Cu2YLiP2 (#164) was studied in AM05, where its density of states N(E) averaged over approximately E_F ± 0.4 eV equals 0.096 states/eV per atom.